{"compound": "dolomite-type BaTi(BO3)2", "method": "DFT (r2SCAN)", "average Ba vibrational frequency ωav [cm^-1]": 85, "average Ti vibrational frequency ωav [cm^-1]": 316, "average B vibrational frequency ωav [cm^-1]": 894, "average O vibrational frequency ωav [cm^-1]": 480}
{"compound": "Al1 In1 Sb2", "space_group": "P-4m2, No. 115", "method": "r2SCAN+rVV10", "average In vibrational frequency ωav [cm^-1]": 118, "average Al vibrational frequency ωav [cm^-1]": 269, "average Sb vibrational frequency ωav [cm^-1]": 122}
{"compound": "Be1 Cd1 P4 Sn2", "space_group": "I-4, No. 82", "method": "DFT (r2SCAN)", "average Be vibrational frequency ωav [cm^-1]": 443, "average Cd vibrational frequency ωav [cm^-1]": 107, "average Sn vibrational frequency ωav [cm^-1]": 137, "average P vibrational frequency ωav [cm^-1]": 289}
{"compound": "Cu2 Ge1 Mn1 Se4", "space_group": "Pmn2_1, No. 31", "method": "DFT (r2SCAN)", "phonon band center [cm^-1]": 150, "Debye temperature from the mean lattice vibrational frequency [K]": 288, "widest phononic band gap [cm^-1]": 27, "zero-point vibrational energy [meV/atom]": 27.9, "constant-volume specific heat capacity at 298 K [J g⁻¹ K⁻¹]": 0.332}
{"compound": "quadruple perovskite TbCu3Fe4O12", "method": "r2SCAN+U", "average Tb vibrational frequency ωav [cm^-1]": 97, "average Cu vibrational frequency ωav [cm^-1]": 270, "average Fe vibrational frequency ωav [cm^-1]": 253, "average O vibrational frequency ωav [cm^-1]": 443}
{"compound": "La2SiO5", "space_group": "P21/c", "method": "DFT (r2SCAN)", "average La vibrational frequency ωav [cm^-1]": 138, "average Si vibrational frequency ωav [cm^-1]": 586, "average O vibrational frequency ωav [cm^-1]": 428}
{"compound": "Cr1 Mo2 S4 Se2", "space_group": "R3m, No. 160", "method": "r2SCAN+rVV10", "phonon band center [cm^-1]": 260, "Debye temperature from the mean lattice vibrational frequency [K]": 500, "widest phononic band gap [cm^-1]": 45, "zero-point vibrational energy [meV/atom]": 48.4, "constant-volume specific heat capacity at 298 K [J g⁻¹ K⁻¹]": 0.366}
{"compound": "O1 Sb2 Sr3", "space_group": "Cmcm, No. 63", "method": "r2SCAN+rVV10", "average Sr vibrational frequency ωav [cm^-1]": 118, "average Sb vibrational frequency ωav [cm^-1]": 83, "average O vibrational frequency ωav [cm^-1]": 349}
{"compound": "Ni4 Zn1 Zr1", "space_group": "F-43m, No. 216", "method": "DFT (r2SCAN)", "average Zr vibrational frequency ωav [cm^-1]": 159, "average Ni vibrational frequency ωav [cm^-1]": 206, "average Zn vibrational frequency ωav [cm^-1]": 134}
{"compound": "TaNiGa", "space_group": "F-43m", "method": "DFT (r2SCAN)", "average Ta vibrational frequency ωav [cm^-1]": 143, "average Ni vibrational frequency ωav [cm^-1]": 249, "average Ga vibrational frequency ωav [cm^-1]": 196}
{"compound": "BaCu2As2", "space_group": "I4/mmm", "method": "DFT (r2SCAN)", "average Ba vibrational frequency ωav [cm^-1]": 86, "average Cu vibrational frequency ωav [cm^-1]": 121, "average As vibrational frequency ωav [cm^-1]": 140}
{"compound": "NaSn2Cl5", "space_group": "Pnnm", "method": "r2SCAN+rVV10", "average Na vibrational frequency ωav [cm^-1]": 147, "average Sn vibrational frequency ωav [cm^-1]": 88, "average Cl vibrational frequency ωav [cm^-1]": 144}